DFT results

Task: estimate the PBEsol result for the Au-Sn-Bi compound Au2SnBi2 [#11].
Answer: mean interatomic distance between tin and its 3 nearest neighbouring atoms 2.767 Å